r²SCAN run on LuCu2Al (No. 166) finished: calculated electronic band gap = 0.0 eV
HSE06 run on cadmium selenate (No. 63) finished: calculated electronic band gap = 4.0 eV
r2SCAN+rVV10 run on Zn2SeCl2 (P-4m2) finished: calculated electronic band gap = 2.7 eV
WC run on ordered Mg0.5Hg0.5I2 (No. 11), ultrathin sheet, 2 layers finished: calculated electronic band gap = 1.7 eV